DFT results

Pd₂Ni₅Fe₄ [C2/m]; r²SCAN; magnetisation: 1.42 T; spin polarisation at Fermi level: -63 %